First-principles data

Within DFT-HSE06, C12H19CuN5O2S (#2) is found to have a computed Eg of 2.98 eV. Within HSE06 + spin-orbit coupling, the Al0.3125Ga0.6875As0.5P0.5–In0.125Ga0.875As0.8125P0.1875 heterointerface (substrate: GaAs(001)) is found to have a ΔEc (In0.125Ga0.875As0.8125P0.1875 relative to Al0.3125Ga0.6875As0.5P0.5) of -0.246 eV, a ΔEv (Al0.3125Ga0.6875As0.5P0.5 relative to In0.125Ga0.875As0.8125P0.1875) of -0.288 eV, a computed band gap Eg of Al0.3125Ga0.6875As0.5P0.5 of 1.84 eV and a computed band gap Eg of In0.125Ga0.875As0.8125P0.1875 of 1.30 eV. AgLaBaS3 (#62) was studied in r²SCAN+rVV10, where its average Ag Bader charge equals 0.22 e, its average Ba Bader charge equals 1.50 e, its average La Bader charge equals 1.89 e and its average S Bader charge equals -1.20 e. ordered Mg0.5Cd0.5S (#31) was studied in DFT-HSE06, where its volume per atom equals 24.0 Å3/atom. Within r²SCAN+rVV10, C14H10Br2CuN4 (#14) is found to have an E_f of 0.04 eV/atom. Within DFT-r2SCAN, AlAg4Li4 (#139) is found to have a principal EFG component Vzz at the Li site of -0.03 ×10²¹ V/m², a principal EFG component Vzz at the Ag site of 5.06 ×10²¹ V/m², an Ag-site field-gradient asymmetry parameter of 0.91, a principal EFG component Vzz at the Al site of 0.97 ×10²¹ V/m², an Al-site field-gradient asymmetry parameter of 0.00 and a magnitude of CQ(Al) of 3.44 MHz. NbCu6O8 (#22) was studied in r²SCAN+U, where its average Cu Bader charge equals 1.05 e, its average Nb Bader charge equals 2.88 e and its average O Bader charge equals -1.14 e. MoCrV4 (#65) was studied in r²SCAN+rVV10, where its computed Eg equals 0.00 eV. Within r²SCAN with HSE06 band edges, LaSn3 on InAlP2(001) (remark: this method failed its lab check) is found to have an n-type SBH of 0.76 eV and a p-type SBH of 1.47 eV. WMoTl2SrO8 (#160) was studied in GAM, where its me* equals 2.34 m_e. Within DFT-r2SCAN, CuLu3O6 (#2) is found to have an αe of 2.69, an e⁻ polaron binding energy of 149 meV, an electron-polaron mass m_pol of 3.4 m_e, a hole Fröhlich parameter αh of 2.90, a polaron binding energy for holes of 159 meV and a mean energy of the longitudinal polar phonons of 53 meV. Within DFT-PBEsol, a (010)-oriented surface of Ta16CrMg7O48 (#69) is found to have a surface energy γ of 1.12 J m-2. Zn3Ni2Si (#227) was studied in DFT-r2SCAN, where its relative increase in electrical resistivity with temperature at 300 K equals 0.37 % per K, its volume resistivity at 77 K equals 1.9 μΩ cm, its resistivity of a 8 nm nanowire along the most favorable of the three axes at 300 K equals 28 μΩ cm, its 300 K current-weighted mean free path of conduction electrons equals 9.8 nm, its transport relaxation time τtr (Drude model, 300 K) equals 15 fs and its κe (Wiedemann–Franz, 300 K) equals 54 W m⁻¹ K⁻¹. N-type conduction in Al2O3 (#12) was studied in HSE06 + spin-orbit coupling, where its Seebeck coefficient at 600 K and a carrier concentration of 1e+18 cm⁻³ equals -463 μV K⁻¹, its Seebeck coefficient at 600 K and a carrier concentration of 1e+19 cm⁻³ equals -269 μV K⁻¹ and its Seebeck coefficient at 600 K and a carrier concentration of 1e+20 cm⁻³ equals -102 μV K⁻¹. Within r²SCAN+rVV10, RuLiBr6 (#12) is found to have a magnetization M of 0.00 Bohr magnetons per atom. Sm3SbO7 (Cmcm) was studied in DFT-r2SCAN, where its αe equals 2.88, its e⁻ polaron binding energy equals 142 meV, its electron-polaron mass m_pol equals 1.0 m_e, its hole Fröhlich parameter αh equals 5.02, its polaron binding energy for holes equals 266 meV and its mean energy of the longitudinal polar phonons equals 47 meV. Within DFT-r2SCAN, EuRb2P4O12 (#82) is found to have an absolute difference between majority- and minority-spin VBM energies of 5.71 eV and a CBM offset between the two spin channels of 0.06 eV. Within r²SCAN+U, VZnO3 (#62) is found to have a ∂Eg/∂p of -15.7 meV/GPa, a computed dE_g/d ln V of 3.30 eV, a computed change in the smallest direct energy gap per unit volumetric strain of 3.12 eV, a relative change in magnetic moment per unit volumetric strain, (dM/M)/(dV/V) of 0.68 and a bulk modulus −V(∂P/∂V) of 210 GPa. Within DFT-HSE06, Co2TaAs2 (#164) is found to have a lowest zone-center optical phonon frequency (negative if imaginary) of 134.8 cm-1. Within DFT-r2SCAN, WCdSr2O6 (#14) is found to have a C11 of 206 GPa, a C12 of 108 GPa, a C13 of 102 GPa, a C22 of 195 GPa, a C23 of 99.0 GPa and a C33 of 212 GPa. Within DFT-r2SCAN, AuPd6Mn5 (#71) is found to have a computed Eg of 0.00 eV. A (010)-oriented surface of KPrS2O8 (#2) (outermost layer O, subsurface O and K, from the bulk band edges) was studied in DFT-HSE06 (remark: 4f levels left out), where its surface electron affinity χ equals 0.96 eV. Cd3Rh2Gd3 (#189) was studied in DFT-r2SCAN, where its volume per atom equals 22.9 Å3/atom. Within r²SCAN+U, Fe2Se3O12 (#14) is found to have a C11 of 94.1 GPa, a C12 of 49.6 GPa, a C13 of 16.2 GPa, a C22 of 127 GPa, a C23 of 31.1 GPa and a C33 of 82.0 GPa. Within DFT-r2SCAN, Al2MgSiN4 (#31) is found to have a bulk modulus B0 of 199 GPa. The random-alloy phase of Al0.875Mo0.125P (#216) was studied in DFT-HSE06, where its computed Eg equals 0.60 eV. CuPt4 (#87) was studied in DFT-HSE06, where its elastic modulus C33 equals 303.6 GPa, its elastic modulus C44 equals 103.7 GPa, its Poisson's ratio νH in the Hill approximation equals 0.375, its longitudinal sound velocity vl (polycrystalline) equals 4.140 km/s, its polycrystalline shear wave velocity equals 1.853 km/s and its Debye temperature from elastic wave velocities equals 254.8 K. Within DFT-r2SCAN, Au4Ti (#87) (uniaxially strained by -3% along [110]) is found to have a strain energy per atom of 5.198 meV atom⁻¹ and a σ (uniaxial, tension positive) of -3.099 GPa. Within r²SCAN+rVV10, Tl(0001) bonded to tungsten carbide-structured TaN(10−10) is found to have a separation work of 1.07 J m-2, a min(W_sep, 2γ_metal) of 0.94 J m-2, a wetting angle of 0 deg and an interfacial spacing d of 2.60 angstrom. CsBr2 (#139) was studied in r²SCAN+rVV10, where its principal EFG component Vzz at the Cs site equals 2.72 ×10²¹ V/m², its Cs-site field-gradient asymmetry parameter equals 0.00, its magnitude of CQ(Cs) equals 0.226 MHz and its highest Cs NQR frequency equals 0.048 MHz. SnY4Ge2 (#122) was studied in DFT-r2SCAN, where its free-carrier plasma frequency equals 0.74 eV, its rms band velocity at the Fermi level equals 2.71 ×10⁵ m/s, its bulk resistivity × electron mean free path equals 341 ×10⁻¹⁶ Ω m², its ωp,min equals 0.69 eV, its maximum plasma frequency equals 0.83 eV and its electrical resistivity times electron mean free path (ρ·λ) for transport along the best axis equals 264 ×10⁻¹⁶ Ω m². LaIrGe3 (I4mm) was studied in DFT-r2SCAN, where its bulk modulus B0 equals 112 GPa.